| formula | symmetry | system | theory | remark | result |
|---|---|---|---|---|---|
| monoclinic WNiO₄ | P2/c | carbon-on-oxygen substitution (next to 2 Ni and 1 W), 1/16 substitution | GAM | not the ground state | net magnetic moment of the simulation cell (spin only) 7.94 μB; largest atomic spin magnetic moment 1.544 μB |
| triclinic ordered ReSe₀.₅Te₁.₅ | P1̄ | neutral interstitial rhenium, 36 atoms/cell | HLE16 | - | net magnetic moment of the simulation cell (spin only) 0.996 μB; largest atomic spin magnetic moment 0.811 μB |
| α-CuP₂O₄H₄ | - | silicon-on-phosphorus substitution, with 25% silicon | PBEsol+U+SOC | - | net magnetic moment of the simulation cell (spin only) 0.998 μB; largest atomic spin magnetic moment 0.697 μB; largest magnitude of the atomic orbital moment μ_L 0.116 μB |